First-principles data

triclinic diphosphorus trisulfide in P-1, triclinic was studied in PET-OMat-S+D3(BJ) (machine-learned potential), where its volume of the conventional unit cell (20 atoms) equals 441.3 Å³ and its volume per atom equals 22.06 Å³.
Within PBE0, monoclinic KSb5S8 in Pc, monoclinic is found to have a unit cell volume (Z = 4) of 1562 Å³ and a volume per atom of 27.90 Å³.